Calculated properties

## ordered CuGa0.5Al0.5TeS [C2, no. 5]
AMSET without the carriers' screening of phonons (r2SCAN's bands fitted to HSE06's, with spin-orbit coupling) results
relative contribution of polar optical phonons to electron scattering in the pure crystal at 900 K: 92 %
best-to-worst-axis S²σ ratio at 900 K from AMSET, at the electron concentration that maximizes the best-axis S²σ: 1.5
maximum n-type power factor along the best axis at 900 K (AMSET): 15.9 μW/(cm K²)
electrical conductivity σ calculated with AMSET for 10¹⁹ cm⁻³ electron doping at 900 K: 109 S/cm
μ_n from AMSET at 900 K and 10¹⁹ electrons/cm³: 68 cm²/Vs